Crystal & Symmetry & Method & Remark & Result \\
\hline
Hf3Ni2Ga & P4/mmm, no. 123 & PBEsol & - & unit-cell volume (6 atoms) 97.43 Å³ \\
Ba2CaSbBr2Cl & P4/mmm, no. 123 & optB88-vdW & - & unit cell volume (Z = 1) 276.6 Å³; volume per atom 39.52 Å³ \\
CSi3 & P-4m2, no. 115 & PET-MAD-S 1.6 (machine-learned potential) & - & volume of the conventional unit cell 57.97 Å³; number of formula units Z 1; volume per atom 14.49 Å³ \\
Ba4B2O6BrCl & P3m1 & HISS+SOC & - & cell volume V 284.2 Å³; number of formula units Z 1 \\
Pb4CdSnS6 & P2/m, no. 10 & PET-OMat-S (machine-learned potential) & - & unit cell volume (12 atoms) 307.9 Å³; volume per atom 25.66 Å³ \\
trirutile MgTa2O6 & - & PET-OMAD-S (machine-learned potential) & - & conventional cell volume (18 atoms) 205.0 Å³; volume per atom 11.39 Å³ \\
BaLa5In2 & P4/mmm, no. 123 & r2SCAN+rVV10 & - & conventional cell volume (Z = 1) 266.2 Å³ \\
Cd4SnO5 & I4/mmm, no. 139 & MACE-MPA-0 (machine-learned potential) & - & volume of the unit cell 284.8 Å³; number of atoms in the cell 20 \\
TiWRu4ZnSn & P4/mmm, no. 123 & HSE06 & - & cell volume (8 atoms) 116.1 Å³; volume per atom 14.51 Å³ \\
Hf2AlGe2 & P-3m1, no. 164 & r²SCAN & - & conventional cell volume 101.9 Å³; number of atoms in the cell 5 \\
Pb2HfTaO6 & P4/mmm & MACE-MPA-0 (machine-learned potential) & - & unit cell volume 140.4 Å³; number of atoms in the cell 10 \\
CaOF & C2/m, no. 12 & PBEsol & - & unit-cell volume 155.3 Å³; number of atoms in the cell 12; volume per atom 12.94 Å³ \\
C6H2Cl2O4 & P2_1/c, no. 14 & PBEsol+D3(BJ) & - & conventional cell volume (Z = 2) 311.0 Å³; volume per atom 11.11 Å³ \\
Ni3S2 & R-3c, no. 167 & r²SCAN & - & unit cell volume (hexagonal axes) 388.5 Å³; number of atoms in the cell 30 \\
Y3RhGa3Sn2 & P-62m & PBEsol & - & unit cell volume (9 atoms) 189.8 Å³ \\
CaMnIn4O8 & R3m, no. 160 & r2SCAN+U & - & volume of the conventional unit cell (hexagonal axes, 42 atoms) 575.8 Å³ \\
K3ScCl6 & Fm-3m & SCAN & - & cell volume V (Z = 4) 1242 Å³ \\
Sb2Se2BrCl & Cm, no. 8 & r2SCAN+D3(BJ)-ATM & - & cell volume 704.5 Å³; number of formula units Z 4 \\
In4Au4BiSb3 & P-43m, no. 215 & AM05 & - & volume of the conventional unit cell 299.1 Å³; number of atoms in the cell 12 \\
Ba2LaNbO6 & Pmm2, no. 25 & SevenNet-0 (machine-learned potential) & - & volume of the conventional unit cell 188.6 Å³; number of atoms in the cell 10; volume per atom 18.86 Å³ \\
Ru5Pt3 & P-6m2, no. 187 & r²SCAN & - & volume of the unit cell (8 atoms) 114.1 Å³; volume per atom 14.26 Å³ \\
GaAl4BP6 & Cm, no. 8 & r²SCAN & - & cell volume V 453.2 Å³; number of formula units Z 2; volume per atom 18.88 Å³ \\
Pb2ZrNbO6 & P4/mmm & PBEsol & - & unit-cell volume (10 atoms) 137.0 Å³; volume per atom 13.70 Å³ \\
HfW2MoN2 & P4mm, no. 99 & SevenNet-0 (machine-learned potential) & - & conventional cell volume 75.90 Å³; number of formula units Z 1 \\
RbLuZnSe3 & Cmcm, no. 63 & r²SCAN & - & volume of the unit cell (Z = 4) 672.2 Å³ \\
K2Sc2ZrSe6 & C2/m, no. 12 & r2SCAN+rVV10 & - & volume of the unit cell 605.4 Å³; number of formula units Z 2 \\
Ca4RuIr3Ga2Si2 & Fmm2 & r²SCAN & - & unit cell volume 983.6 Å³; number of atoms in the cell 48 \\
La3CeCu2O8 & Amm2, no. 38 & PBEsol & - & cell volume 381.1 Å³; number of atoms in the cell 28 \\
ordered InAs0.2Sb0.8 & Cmmm, no. 65 & PBEsol & - & unit-cell volume 521.6 Å³; number of atoms in the cell 20 \\
RbNa2As & R-3m, no. 166 & PBEsol & - & unit cell volume (hexagonal axes, 12 atoms) 363.2 Å³ \\
MnCo2Zn & Fm-3m, no. 225 & HSE06 & doubtful & unit cell volume (Z = 4) 217.7 Å³; volume per atom 13.60 Å³ \\
HfTaB4 & Immm, no. 71 & BEEF-vdW & - & cell volume V (12 atoms) 114.5 Å³ \\